crystal	space group	system	functional	remark	result	experiment
C14H10Hg2S2	P-1	-	r2SCAN+rVV10	-	CBM effective mass 1.20 m_e	-
BaAuAlF6	P312	at 1.5 GPa	G0W0+BSE	-	E_B of the lowest-lying direct exciton 2.774 eV; n_BSE(589 nm) 1.506	-
cubic ordered AlSb0.25As0.75	P-43m, cubic	at 300 K	r2SCAN+rVV10	-	cubic anharmonicity of the forces at classical thermal amplitudes as a percentage of the harmonic term 17; 100 × τ_4ph⁻¹/τ_total⁻¹ for heat-carrying modes 16; off-diagonal contribution to lattice thermal conductivity in percent 0.00	-
trigonal HfSn4S2Se8	P3m1, trigonal	-	HSE06	-	computed largest gap near E_F 1.139 eV; computed E_gap (HOMO-LUMO) 1.139 eV	-
cubic V3Zn3C	Fd-3m, cubic	-	r2SCAN	-	lightness (L*) 75; a* 3; CIE 1976 b* coordinate -3; CIELAB chroma 5	-
trigonal TlPdInCl6	P312, trigonal	-	r2SCAN+rVV10	-	E_f -1.1 eV per atom	-
monoclinic Sc2Cr2C3	C2/m, monoclinic	-	r2SCAN	metallic, and in good metals electrons carry most of the heat	K/G 1.82; speed of sound (longitudinal) 7.99 km s⁻¹; transverse sound velocity 4.50 km s⁻¹; average speed of sound 5.01 km s⁻¹; Debye temperature 656 K; lower limit of lattice thermal conductivity 1.8 W/(m·K)	-
W4C3	I4/mmm	-	PBEsol	-	lowest q = 0 optical phonon frequency ν_opt (minus sign if imaginary) 63.30 1/cm	-
monoclinic Mn2CrO5	P2/c, monoclinic	-	r2SCAN+U	-	m_e* (16° from [100]) 1.2 m_e; m_e* (16° from c*) 2.9 m_e; electron effective mass along [010] 5.2 m_e	-
orthorhombic AgCrZrS4	Imma, orthorhombic	-	r2SCAN	-	RMS atomic displacement (Zr, a axis, 298 K) 0.132 Å; square root of the b-axis mean-square displacement of Zr at 298 K 0.116 Å; root-mean-square displacement of zirconium along the c axis at 298 K 0.116 Å; RMS atomic displacement (S, a axis, 298 K) 0.093 Å; square root of the b-axis mean-square displacement of S at 298 K 0.103 Å; root-mean-square displacement of sulfur along the c axis at 298 K 0.097 Å	-
rhombohedral CeSmN2	R-3m, rhombohedral	-	r2SCAN	-	interband contribution to ε_2 at 0.5 eV 44; interband contribution to ε_2 at 0.75 eV 11; interband contribution to ε_2 at 1 eV 4.8; interband contribution to ε_2 at 1.25 eV 4.8; interband contribution to ε_2 at 1.5 eV 4.7; interband contribution to ε_2 at 2 eV 8.3	-
hexagonal BaBr2	-	-1.5% uniaxial strain along [1-100]	PBEsol	-	lowest q = 0 optical phonon frequency ν_opt (minus sign if imaginary) 39.15 1/cm; mean clamped-ion dielectric constant 3.905; long-wavelength index of refraction (isotropic average) 1.976	unstrained BaBr2 (orthorhombic, Pnma): refractive index 1.75 (at 589 nm)
Sr3Pd7Sn2	R-3m	-	r2SCAN	-	shear modulus of elasticity 32.3 GPa; Young's modulus E 86.2 GPa; Poisson's ratio ν 0.33; crystallographic density D_x 8.24 g/cm3; bulk modulus (K) 86.2 GPa; universal anisotropic index 0.43	-
tetragonal Sr2Mg2SiGe	P4mm, tetragonal	-2.25% uniaxial strain along [110]	r2SCAN	without LO-TO splitting	maximum zone-center phonon frequency (no LO-TO splitting) 300 1/cm	-
HfZr2NiIr2Al3	Amm2	-	r2SCAN	-	ρλ along the worst axis 59.9 ×10⁻¹⁶ Ω m²	-
PtSr/amorphous ZrO2 gate stack	-	-	r2SCAN with HSE06 band edges	a learned potential made the glass; doubtful	Φ_Bp 4.33 eV	-
RuIrO4	Cmmm	-	r2SCAN	-	ruthenium phonon band centre 268 1/cm; iridium phonon band centre 208 1/cm; oxygen phonon band centre 535 1/cm	-
triclinic MgMnF5	P-1, triclinic	-	r2SCAN+U	without LO-TO splitting	maximum zone-center phonon frequency (no LO-TO splitting) 661 1/cm	-
Mg5SSe4	Immm	-	r2SCAN	doubtful	CBM effective mass 0.31 m_e	-
hexagonal NbRuSn	P-62m, hexagonal	-	r2SCAN	-	interband contribution to ε_2 at 0.5 eV 12; interband contribution to ε_2 at 0.75 eV 29; interband contribution to ε_2 at 1 eV 16; interband contribution to ε_2 at 1.25 eV 26; interband contribution to ε_2 at 1.5 eV 32; interband contribution to ε_2 at 2 eV 30	-
monoclinic BaRhIn	P21/c, monoclinic	-	r2SCAN	-	volume 29 Å^3/atom	-
rhombohedral S	R-3, rhombohedral	+2.25% biaxial strain in the (0001) plane, other dimensions held	MGGAC	doubtful	CBM effective mass 1.54 m_e	-
In2Ga2N3As	Pmm2	+3.6% biaxial strain in the (010) plane	PBEsol	-	computed energy band gap 0.0 eV	-
MoPt2Co	Cmcm	-	r2SCAN	-	net magnetization 0.5 μB per atom	-
orthorhombic ThZrNi2InBi	Fdd2, orthorhombic	-	r2SCAN	-	B_0 106 GPa	-
hexagonal YCu2Ga3	P6/mmm, hexagonal	-	r2SCAN	-	lightness (L*) 83; a* 1; CIE 1976 b* coordinate 5; CIELAB chroma 5	-
CaGa2As2	P63/mmc	holes	HSE06 + spin-orbit coupling	-	Seebeck coefficient at 600 K and a carrier concentration of 1e+18 cm⁻³ 355 μV K⁻¹; Seebeck coefficient at 600 K and a carrier concentration of 1e+19 cm⁻³ 189 μV K⁻¹; Seebeck coefficient at 600 K and a carrier concentration of 1e+20 cm⁻³ 66 μV K⁻¹	-
monoclinic Rb2GaPuBr6	P21/c, monoclinic	-	r2SCAN+U	-	average Bader charge of Rb 0.87 e; average Bader charge of Ga 0.70 e; average Bader charge of Pu 1.93 e; average Bader charge of Br -0.73 e	-
trigonal Ti6ON2	P-31m, trigonal	-	r2SCAN	-	O NQCC (absolute value) 0.336 MHz; highest zero-field quadrupole resonance frequency of the O nuclei 0.101 MHz; EFG V_zz (N) -0.16 ×10²¹ V/m²; N quadrupolar asymmetry parameter η_Q 0.00; N NQCC (absolute value) 0.081 MHz; highest zero-field quadrupole resonance frequency of the N nuclei 0.061 MHz	-
ReSi on Si(001), with segregated S	-	-	r2SCAN	-	interface energy E_int 1.26 J m⁻²	-
CuMoO4-III	P-1	-	r2SCAN+U	-	B_0 110 GPa	bulk modulus 62 GPa (α, powder, third-order Birch-Murnaghan fit, B0' = 5.1, high-pressure XRD)
Pd2In	Pnma	at 300 K	r2SCAN	-	frequency ω at which the normalized cumulative κ_L reaches 50% 52 1/cm; frequency ω at which the normalized cumulative κ_L reaches 90% 131 1/cm	-